Computed values

- CaGa2 (space group R-3m): PBE unit-cell volume (hexagonal axes) 457.4 Å³, number of formula units Z 6, volume per atom 25.41 Å³